Formula	Space group	Functional	Result
Cr	Im-3m	LDA	volume of the conventional unit cell 21.60 Å³; number of atoms in the cell 2
Cd2HgSe3	Imm2	Stillinger-Weber (force field)	volume of the conventional unit cell 334.1 Å³; number of atoms in the cell 12; volume per atom 27.84 Å³
Ru2 W1 Zn1	Fm-3m, #225	r2SCAN	volume of the conventional unit cell 224.5 Å³; number of atoms in the cell 16
Hf1 S1 Se1	C2/m, #12	PET-MAD-S 1.6+D3(BJ) (machine-learned potential)	volume of the conventional unit cell 288.9 Å³; number of formula units Z 4
Li1 Na1 Se1	P63/mmc, #194	PBE	volume of the conventional unit cell 123.4 Å³; number of formula units Z 2
O6 Ti1 W2	P42/mnm, #136	PBEsol	volume of the conventional unit cell (18 atoms) 194.0 Å³
Ag1 Co1 Ru1 V1	Pmmm, #47	PET-OMat-S (machine-learned potential)	volume of the conventional unit cell (Z = 1) 54.42 Å³
Co1 Ga1 Zn3	R-3m, #166	r2SCAN	volume of the conventional unit cell (hexagonal axes) 243.8 Å³; number of formula units Z 3